Computed values

cubic Co2FeAl intermetallic in F-43m was studied in r²SCAN, where its conventional cell volume equals 1452 Å³ and its number of atoms in the cell equals 128. tetragonal Ta3Mo intermetallic in P4/nmm was studied in HSE, where its cell volume equals 138.5 Å³ and its number of atoms in the cell equals 8. Within PET-MAD-S 1.6 (machine-learned potential), SrMgBr4 in P4/mmm is found to have a unit-cell volume of 178.7 Å³ and a number of formula units Z of 1. CsCl-type LaIn in Pm-3m was studied in r2SCAN+rVV10, where its unit cell volume (2 atoms) equals 60.86 Å³. monoclinic gadolinium bismuth iron oxide GdBiFe2O6 in P21/m was studied in r²SCAN, where its volume of the unit cell equals 234.2 Å³ and its number of atoms in the cell equals 20. Within BEEF-vdW, tetragonal chromium sulfide Cr3S2 in I4/mmm is found to have a volume of the conventional unit cell (10 atoms) of 143.6 Å³ and a volume per atom of 14.36 Å³. Within r²SCAN, trigonal Ce2H2TeSe in P-3m1 is found to have a unit cell volume (6 atoms) of 123.7 Å³ and a volume per atom of 20.62 Å³. monoclinic HfCu2Ba2Se3S2 in C2/m was studied in GGA-PBEsol, where its cell volume V equals 457.6 Å³ and its number of atoms in the cell equals 20. orthorhombic NiMgGa intermetallic in Amm2 was studied in r²SCAN, where its volume of the unit cell equals 194.7 Å³ and its number of atoms in the cell equals 12. tetragonal rubidium sodium barium phosphide RbNaBa2P2 in P-4m2 was studied in MS-B86bl, where its volume of the conventional unit cell equals 220.3 Å³ and its number of formula units Z equals 1. Within GGA-PBEsol, Na3Ca3AsSb2 in P-62m is found to have a volume of the unit cell of 240.8 Å³ and a number of formula units Z of 1. MoSi2-type AlCr2 was studied in PET-OMat-S (machine-learned potential), where its cell volume equals 77.18 Å³ and its number of atoms in the cell equals 6.